Compound & Symmetry & Theory & Remark & Conduction-band effective mass [m_0] \\
\hline
GeH3Cl & Cmc21 & revTPSS & - & 0.62 \\
In6Te3Se2S & P1 & PBEsol+D3 & - & 0.18 \\
CdZn3Se2Te2 & Pmm2 & TASK & - & 0.15 \\
AuLaS$_{2}$ & Pnnm & vdW-DF & - & 0.48 \\
GaNiO$_{3}$ & P$\bar{1}$ & r²SCAN+U & - & 2.90 \\
AuBr$_{2}$I$_{3}$K$_{2}$ & P$\bar{1}$ & HSE06 & doubtful & 0.13 \\
S$_{4}$SrTm$_{2}$ & Pnma & r2SCAN & - & 0.50 \\
Ag$_{2}$EuS$_{4}$Sn & I222 & r2SCAN & - & 0.31 \\
Ca3Ce2ThN6 & C2/m & r2SCAN & - & 17.00 \\
InNaS$_{4}$Sn & I$\bar{4}$ & r²SCAN+rVV10 & - & 0.34 \\
ilmenite nickel titanium trioxide & R$\bar{3}$ & r²SCAN+U & - & 5.80 \\
AuFrS & Cmcm & r²SCAN+rVV10 & - & 0.45 \\